r²SCAN gives RbCu₂(SO₄)₂(OH)·H₂O (Cm) a volume of the unit cell (Z = 2) of 400.3 Å³ and a volume per atom of 11.12 Å³. r²SCAN predicts that AlLu₃O₆ (R3) has a conventional cell volume (hexagonal axes, Z = 3) of 361.5 Å³ and a volume per atom of 12.05 Å³. PBE+D3(BJ) predicts that Li4AgInSn2 (R-3m) has a unit cell volume (hexagonal axes, 24 atoms) of 417.7 Å³. r²SCAN gives LaMoGa (Cmcm) a unit cell volume of 3728 Å³, a number of atoms in the cell of 156 and a volume per atom of 23.90 Å³. r²SCAN gives ordered inverse spinel Mg₂O₄Ti a unit cell volume of 300.2 Å³, a number of atoms in the cell of 28 and a volume per atom of 10.72 Å³. GGA-PBE predicts that tetragonal O₃PbTi (P4mm) has a conventional cell volume (Z = 1) of 70.26 Å³ and a volume per atom of 14.05 Å³. TM gives Bi₃Sb₂Te (P-3m1) a volume of the unit cell of 188.6 Å³ and a number of formula units Z of 1. GGA-PBEsol gives BCHf (P-6m2) a unit cell volume (3 atoms) of 27.53 Å³. GGA-PBEsol predicts that Ge₂SiTa₂Ti₃Zr (Amm2) has a cell volume V (18 atoms) of 293.3 Å³. r²SCAN+D3(BJ) gives Sr2H4Se3S (Cm) a cell volume (Z = 2) of 474.8 Å³ and a volume per atom of 23.74 Å³. GGA-PBEsol gives AgPt₄ (P-1) a unit cell volume (Z = 1) of 76.32 Å³ and a volume per atom of 15.26 Å³. GGA-PBEsol gives Ruddlesden–Popper K₂O₇SrTa₂ a unit cell volume (Z = 2) of 342.1 Å³. GFN1-xTB (tight binding) predicts that InGa2P3 (P63mc) has a cell volume V (12 atoms) of 281.4 Å³ and a volume per atom of 23.45 Å³. r²SCAN gives As₂CsNa₃Rb₂ (R-3m) a conventional cell volume (hexagonal axes) of 917.3 Å³ and a number of formula units Z of 3. GGA-PBE gives InAlO3 (P63/mmc) a unit cell volume (Z = 2) of 112.4 Å³. r²SCAN gives As₂In₃Sb (Immm) a unit cell volume (Z = 2) of 296.9 Å³ and a volume per atom of 24.74 Å³.